CaIn2Sn2 intermetallic [Cmcm] | r2SCAN meta-GGA | DOS at EF with SOC: 0.53 per eV per atom
MnCu2Au2 intermetallic [C2/m] | r2SCAN meta-GGA | DOS at EF with SOC: 0.30 per eV per atom